We ran r2SCAN on Sm-type lithium and found that its clean-limit London penetration depth (r2SCAN, with any spin-orbit correction) is 34 nm, its intrinsic coherence length ξ_0 (r²SCAN, SOC-corrected where applicable) is 5306 nm, its λ_ep⟨(ħω)²⟩ in r²SCAN, including any correction for spin–orbit coupling is 230 meV² and its Allen-Dynes logarithmic average frequency ω_ln (r2SCAN, any SOC correction included) is 20.6 meV.
When monoclinic YCu11Zn (C2/m, No. 12) is calculated with r2SCAN, the nearest-neighbour spacing d(Cu–Cu) is 2.39 Å, the shortest Cu–Zn bond length is 2.39 Å and the shortest Y–Cu bond length is 3.00 Å.
When tetragonal Al2AsP (P-4m2, No. 115) is calculated with Boltzmann equation in r2SCAN, the ratio of coherence conductivity κ_c to total lattice thermal conductivity κ_L at 300 K (BTE with the r2SCAN functional) is 0.06 %, the highest-to-lowest directional ratio of lattice thermal conductivity κ_l at 300 K obtained by solving the BTE with r2SCAN force constants is 1.28, the smallest principal value of the lattice thermal conductivity tensor at 300 K from the Boltzmann transport equation with r²SCAN is 54.16 W m-1 K-1, the r2SCAN Boltzmann-equation mean phonon linewidth relative to frequency at 300 K is 0.34 % and the average lattice thermal conductivity at 300 K (r2SCAN) is 64.4 W m-1 K-1.
We ran r2SCAN on hexagonal FrGdO2 (P63/mmc, No. 194) and found that its electron effective mass m_n* (density of states) is 1.2 m0, its N_c at 300 K is 3.1e+19 cm⁻³, its energy difference from the first conduction band to the next with the same spin is 0.00 eV, its effective hole mass is 2.6 m0, its m_dh* is 2.5 m0 and its effective density of states in the valence band at 300 K is 1e+20 cm⁻³.
We ran r2SCAN on Ca2ZnAsP (Cmc21) (remark: signs depend on the cell's orientation) and found that its second-order nonlinear coefficient d33 is -20.4 pm/V, its second-order nonlinear coefficient d32 is -6.60 pm/V and its second-order nonlinear coefficient d31 is 2.68 pm/V.
When La11Pd4Ga9 (Cmmm) is calculated with r2SCAN, the average volume of lanthanum atoms by Bader partitioning is 23.8 Å^3, the average volume of palladium atoms by Bader partitioning is 23.8 Å^3 and the average volume of gallium atoms by Bader partitioning is 27.5 Å^3.
We ran r2SCAN+D4 on the (0001) surface of trigonal La4P2I3 (P-3m1, No. 164) and found that its γ_surf is 0.09 J m⁻².
We ran r2SCAN on MgTa2S4 (Imm2) (at 300 K) and found that its cubic anharmonic force as a percentage of the harmonic force at classical thermal displacements is 14, its percentage contribution of four-phonon processes to the scattering of heat-carrying phonons is 6 and its percentage contribution of tunneling to thermal conductivity is 1.
When Hf2MoPt (P4/mmm) is calculated with r2SCAN, the shortest Hf–Mo bond length is 2.84 Å and the shortest Hf–Pt bond length is 2.88 Å.
We ran r2SCAN on tetragonal Nb4Mo (I4/m, No. 87) and found that its compression modulus is 190 GPa.
When Na6O(PO4)Br (F-43m) is calculated with r2SCAN, the distance to the convex hull is 18 meV per atom, the cohesion energy is 3.99 eV atom⁻¹ and the mass per unit volume is 2.65 g/cm³.
We ran r2SCAN with HSE06 band edges on the platinum vacancy in half-Heusler yttrium platinum antimonide (growth conditions giving the lowest defect formation energy) and found that its formation energy ΔE_f with the Fermi level at the center of the bandgap is 0.46 eV.
We ran PBEsol+U on Zr3MnO (Pm-3m) (remark: doubtful) and found that its lowest zone-center optical phonon frequency (negative if imaginary) is 153.7 cm⁻¹.
We ran r2SCAN+rVV10 on monoclinic ScHf2Te4 (C2/m, No. 12) and found that its density of states at the Fermi energy is 0.43 per eV per atom.
When tetragonal RuPdPt14 (P4/mmm, No. 123) is calculated with r2SCAN, the ⟨q_Bader⟩(Ru) is 0.60 e, the ⟨q_Bader⟩(Pd) is 0.18 e and the ⟨q_Bader⟩(Pt) is -0.06 e.
We ran r2SCAN on hexagonal Ba2Cu6P3 (P-62m, No. 189) and found that its r2SCAN resistivity of a square wire of width 8 nm at 300 K, including any spin-orbit correction is 24.9 uOhm cm, its r2SCAN Drude scattering time τ of electrons at 300 K, including any SOC correction is 28.3 fs, its phonon contribution to the resistivity at 77 K from Ziman's formula with the r2SCAN functional and any spin-orbit coupling (SOC) correction is 5.79 uOhm cm, its bare plasma frequency from the r2SCAN functional, after any correction for spin-orbit effects is 2.39 eV, its r2SCAN phonon-limited temperature coefficient of resistivity α at 300 K with any correction for spin-orbit coupling is 0.353 % per K and its maximum-to-minimum directional resistivity ratio from r2SCAN with any spin-orbit coupling correction is 14.15.
We ran r2SCAN on an InMn/a-Al2O3 stack (remark: a learned potential made the glass; this method failed a lab check: effective work function on HfO₂) and found that its effective work function is 4.102 eV.
When MgCd2Hg2Se5 (I-4m2) (-1.2% uniaxial strain along [110]) is calculated with r2SCAN, the lowest zone-center optical phonon frequency (negative if imaginary) is 15.40 cm⁻¹.
We ran HSE12s on trigonal CsGeBiBr6 (P312, No. 149) and found that its computed minimum direct energy gap is 3.528 eV.
When monoclinic Sr2CoO4 (P21/c, No. 14) is calculated with HSE06, the maximum absolute site-projected moment within Co spheres is 3.04 μ_B and the maximum absolute site-projected moment within O spheres is 0.42 μ_B.
When the zinc vacancy in rhombohedral ZnAlPSe (R3m, No. 160) is calculated with r2SCAN with HSE06 band edges (remark: further charges may be stable), the N_unpaired (q = -1) is 1 and the N_unpaired (q = -2) is 0.00.
We ran r2SCAN+rVV10 on hexagonal GaN(0001)A covered by hexagonal Nb2AlC(0001), coincidence cell 2 and found that its minimum interfacial distance is 2.07 Å and its potential step due to the interface dipole is -0.764 eV.
We ran r2SCAN on tetragonal ScNi4Ge2 (P42/mnm, No. 136) and found that its shortest Ni–Ge bond length is 2.34 Å and its shortest Sc–Ge bond length is 2.81 Å.
When zinc incorporated on the silver sublattice (4-fold site) in hexagonal YAg6Al4 (P-6m2, No. 187) (1-in-18 replacement) is calculated with r2SCAN+SOC, the DOS within ~0.4 eV of E_F is 0.291 states/eV per atom.
We ran r2SCAN on tetragonal Ti4Pd (I4/mmm, No. 139) and found that its ΔE_f is -0.24 eV atom⁻¹.
When the (110) surface of LiTa3O8 (C2/c) is calculated with r2SCAN, the surface IP is 8.95 eV.
We ran r2SCAN on tetragonal Sc3Co2Pt (P4/mmm, No. 123) and found that its position of the reflectivity dip is 670 nm and its reflectance at the dip is 44 %.
We ran r2SCAN on Zr2PdCu (P4/mmm) and found that its unscreened plasma frequency is 4.20 eV, its root-mean-square Fermi velocity is 3.49 ×10⁵ m/s, its ρ_0 × λ is 11.1 ×10⁻¹⁶ Ω m², its plasma frequency along the direction where it is lowest is 4.11 eV, its ħω_p (max) is 4.39 eV and its resistivity–mean free path product along the best axis is 10.7 ×10⁻¹⁶ Ω m².
When monoclinic Ge2Nb2O7 (P21, No. 4) is calculated with r2SCAN + SOC, the magnitude of the valence-band spin splitting is 0.00 meV, the conduction-band spin splitting Δ_c is 0.00 meV and the spin-splitting strength α in the conduction band is 0.06 eV Å.
We ran r2SCAN+rVV10 with HSE06 band edges on a niobium antisite on the copper site in tetragonal Cu6NbVTe8 (P-42m, No. 111) (2e (0.5, 0, 0), under optimal growth conditions for forming this defect) (remark: further charges may be stable) and found that its formation energy at the VBM for charge state +1 is 2.20 eV, its formation energy at the VBM for charge state 0 is 2.74 eV and its formation energy at the VBM for charge state -1 is 3.90 eV.
When Al2SbAs (P-6m2) is calculated with PBEsol, the cell volume per atom is 20.5 Å^3/atom.
We ran r2SCAN with HSE06's shift on a-C-Si (50 at.% Si, balance C, 2.617 g/cc) (remark: a learned potential made the glass; this method failed a lab check: refractive index) and found that its RI at 633 nm is 2.857.